[r2SCAN+rVV10] Bi1 Li2 (Cmcm): solar absorptance αs (flat surface) = 53 %, LSPR quality factor −ε′/ε″ (λ = 633 nm) = 0.00, R(633 nm) = 50 %
[LAK] rock-salt TaC (Fm-3m): mean density of states in a window of roughly ±0.4 eV centred on EF = 0.285 states/eV per atom
[DFT (r2SCAN)] Hf6OsSb2 (P-62m): D_calc = 13.15 g/cm³, atomization energy per atom = 6.25 eV/atom, Fermi-level density of states = 0.61 per eV per atom
[r2SCAN+U] Ca2 Cr1 O6 Os1 (R-3): average volume per atom = 11.2 A^3/atom